r²SCAN+rVV10 predicts that Na2AgSbS4 in I-4, #82 has a net moment per formula unit of 0.00 μB. DFT (LDA) predicts that nickel indium sulfide in C2/m, #12 has a net moment per formula unit of 0.00 μB.